crystal, symmetry, case, measured, method, remark, result
Zr3RhIrIn3, #174, -, -, r2SCAN, -, shear modulus G 60.8 GPa; Young's modulus of elasticity 158 GPa; Poisson's ratio 0.30; D_calc 9.42 g cm⁻³; B 130 GPa; elastic anisotropy (universal index) 0.17
Ba5P2O2, #46, -, -, r2SCAN+rVV10, -, one-dimensional rms displacement of Ba atoms at 298 K 0.133 angstrom; one-dimensional rms displacement of P atoms at 298 K 0.132 angstrom; one-dimensional rms displacement of O atoms at 298 K 0.141 angstrom
Mg2CuSn, P21/m, -, -, r2SCAN, -, total DOS at the Fermi energy calculated with SOC 0.27 per eV per atom
ordered inverse spinel Mg2MnO4, -, -, Mg2MnO4 (Fd-3m): density = 3630 kg/m³, r2SCAN+U, -, hull distance 0.0 meV/atom; D_calc 3.88 g cm⁻³
La2O2S (lanthanum oxysulphide), #194, -, -, r2SCAN, -, effective hole mass parallel to the ab plane 1.5 m_0; hole effective mass along c 3.7 m_0
Hf3ZrNb2N6, #187, -, -, MACE-MPA-0 (machine-learned potential), -, formation enthalpy -1.5 eV/atom
Na4MgGe2Se6, #5, -, -, r2SCAN, -, single-crystal elastic constant C44 16.8 GPa; single-crystal elastic constant C55 21.1 GPa; single-crystal elastic constant C66 19.3 GPa; single-crystal elastic constant C15 -0.6 GPa; single-crystal elastic constant C25 2.8 GPa; single-crystal elastic constant C35 -0.1 GPa
Cd4ZnO5, #36, -, -, HSE06, -, formation enthalpy -1.1 eV/atom
Cd3BeS4, P-43m, -, -, r2SCAN, -, highest polar LO phonon frequency 492 cm-1
V5Fe6Ni, #71, -, -, r2SCAN, -, average QTAIM atomic volume of V 10.5 Å³; average QTAIM atomic volume of Fe 13.9 Å³; average QTAIM atomic volume of Ni 13.2 Å³
LiAgB2S4, #82, -, -, LAK, -, effective mass of electrons 0.47 m_0
KCdIrCl6, #149, -, -, r2SCAN+rVV10, -, average QTAIM atomic volume of K 21.6 Å³; average QTAIM atomic volume of Cd 16.2 Å³; average QTAIM atomic volume of Ir 14.8 Å³; average QTAIM atomic volume of Cl 30.4 Å³
Sc3Ga, -, "thin (10-10)-oriented layer, slab thickness of about 11 Å", -, PBEsol, -, vacuum work function 3.3 eV
AmMo(PO4)2, #12, -, -, r2SCAN+U, -, minimum phosphorus–oxygen bond distance d_min 1.50 angstrom; minimum molybdenum–oxygen bond distance d_min 2.07 angstrom; minimum americium–oxygen bond distance d_min 2.42 angstrom
ZrSnO3, #148, -, -, HSE06+D3, -, net spin moment 0.0 μB/atom
Sr6Bi2SbN, #14, -, -, r2SCAN + SOC, -, spin splitting ΔEVB 0.00 meV; k-linear spin-splitting coefficient of the valence band 0.00 eV Å; spin-orbit-induced spin splitting in the conduction band 0.00 meV; conduction-band spin-splitting coefficient α 0.00 eV Å
Al16P8I13Br11, P1, Te on I's site, -, "the study of a defect (r2SCAN, along one configuration coordinate)", -, RT width of the acceptor PL band 0.36 eV; Huang–Rhys parameter S of the defect center 11.5
Ag2ZnSnS3, #129, -, -, r2SCAN+rVV10, -, net spin moment 0.0 μB/atom
B19 MoIr, #51, "-3% strain along the [001] axis, no transverse cell relaxation", "unstrained MoIr (Pmma): band gap = 0 eV (a metal, no gap)", MVS, -, theoretical Eg 0.0 eV
Ca2LaInSe4, #10, at a temperature of 600 K, -, r2SCAN+rVV10, "These force constants put the top of the spectrum at 230 cm⁻¹, where frozen waves give 243, so the fit is doubtful", lattice thermal conductivity along the a axis 1.0 W/m·K; κph ∥ b 1.1 W/m·K; lattice thermal conductivity κl in the c direction 0.87 W/m·K
Mn5Co2, #15, -, -, PBEsol, -, cell parameter a 10.70 angstrom; lattice parameter b 4.261 angstrom; cell parameter along the c axis 6.241 angstrom; D_calc 9.191 g cm⁻³; mean nearest-neighbour (NN) spacing 2.367 angstrom; lattice parameter β (conventional cell) 94.33 degrees
BaMg3Si2, #12, -, -, r2SCAN, -, single-crystal elastic constant C46 -7.3 GPa
Mg3Pd2Ga3, #63, -, -, r2SCAN, -, average QTAIM atomic volume of Mg 6.7 Å³; average QTAIM atomic volume of Pd 26.9 Å³; average QTAIM atomic volume of Ga 22.7 Å³
wurtzite-derived Mg2PN3, -, -, -, HSE06, -, formation enthalpy -1.1 eV/atom